{"compound": "Zn3Al2Te6", "space_group": "R3", "method": "r2SCAN+rVV10", "net magnetic moment [μB per formula unit]": 0.00}